Simulation summary

Calculations on TaRhGa (space group P-62m) with r2SCAN meta-GGA yield a DOS at E_F of 0.49 per eV per atom.
With r2SCAN+rVV10, we obtain for TaSe2 (space group P63mc) a DOS at E_F of 0.55 per eV per atom.
With r2SCAN meta-GGA, we obtain for LaScIr4 (space group F-43m) a DOS at E_F of 0.47 per eV per atom.
With r2SCAN+rVV10, we obtain for RhTe2S6 (space group C2/m) a DOS at E_F of 0.16 per eV per atom.
With r2SCAN meta-GGA, we obtain for V3MoMn2 (space group P4/mmm) a DOS at E_F of 0.37 per eV per atom.
With r2SCAN meta-GGA, we obtain for NiPdPtIn (space group F-43m) a DOS at E_F of 0.61 per eV per atom.
Calculations on Tb4Co3Ga16 (space group P4/mmm) with r2SCAN meta-GGA yield a DOS at E_F of 0.16 per eV per atom.
Calculations on Nd3Ni13B2 (space group P6/mmm) with r2SCAN meta-GGA yield a DOS at E_F of 0.52 per eV per atom.
With r2SCAN meta-GGA, we obtain for Ba2PdIr3O12 (space group R-3m) a DOS at E_F of 0.29 per eV per atom.
With r2SCAN meta-GGA, we obtain for Ag8InGa4 (space group C2/m) a DOS at E_F of 0.32 per eV per atom.
With r2SCAN meta-GGA, we obtain for ZrIn3 (space group I4/mmm) a DOS at E_F of 0.32 per eV per atom.
Calculations on Ba3Ca2Au3 (space group Cmcm) with r2SCAN meta-GGA yield a DOS at E_F of 0.83 per eV per atom.
With r2SCAN meta-GGA, we obtain for Ca3Rh2Zn3 (space group Cmcm) a DOS at E_F of 0.45 per eV per atom.
Calculations on La2YCu6 (space group P6/mmm) with r2SCAN meta-GGA yield a DOS at E_F of 0.62 per eV per atom.
With r2SCAN meta-GGA, we obtain for V2Cr2C3 (space group C2/m) a DOS at E_F of 0.64 per eV per atom.
With r2SCAN meta-GGA, we obtain for AgMg3S4 (space group Pm-3m) a DOS at E_F of 0.14 per eV per atom.
Calculations on Sr3Ir2Ga3 (space group Cmcm) with r2SCAN meta-GGA yield a DOS at E_F of 0.62 per eV per atom.
With r2SCAN meta-GGA, we obtain for SrPd3AgIn (space group P-6m2) a DOS at E_F of 0.33 per eV per atom.
Calculations on TbAl3 (space group R-3m) with r2SCAN meta-GGA yield a DOS at E_F of 0.27 per eV per atom.
With r2SCAN meta-GGA, we obtain for Ba6Ag3Au (space group P21/m) a DOS at E_F of 0.67 per eV per atom.
Calculations on Ba3Mg2Au4In2 (space group P-3m1) with r2SCAN meta-GGA yield a DOS at E_F of 0.61 per eV per atom.
With r2SCAN meta-GGA, we obtain for Sc4PdInGa2 (space group R-3m) a DOS at E_F of 0.48 per eV per atom.
Calculations on HfGa2Al8 (space group Immm) with r2SCAN meta-GGA yield a DOS at E_F of 0.37 per eV per atom.
Calculations on BaPt6B4 (space group P-3m1) with r2SCAN meta-GGA yield a DOS at E_F of 0.28 per eV per atom.
With r2SCAN meta-GGA, we obtain for SrWMnP2 (space group I-4m2) a DOS at E_F of 0.54 per eV per atom.
With r2SCAN meta-GGA, we obtain for Ba3Ir2Zn7 (space group I4/mmm) a DOS at E_F of 0.34 per eV per atom.
With r2SCAN meta-GGA, we obtain for Mn3Fe2SiC (space group Cmcm) a DOS at E_F of 0.37 per eV per atom.
Calculations on CsPdTe (space group C2/m) with r2SCAN+rVV10 yield a DOS at E_F of 0.32 per eV per atom.
With r2SCAN+U+rVV10, we obtain for Mn3Cl7F (space group Cm) a DOS at E_F of 0.063 per eV per atom.
Calculations on Co5RuGa6 (space group Cmmm) with r2SCAN meta-GGA yield a DOS at E_F of 0.21 per eV per atom.
With r2SCAN meta-GGA, we obtain for Ca2Ni3RhGe4 (space group P-4m2) a DOS at E_F of 0.42 per eV per atom.
With r2SCAN meta-GGA, we obtain for Ta10Nb3 (space group P-1) a DOS at E_F of 1.25 per eV per atom.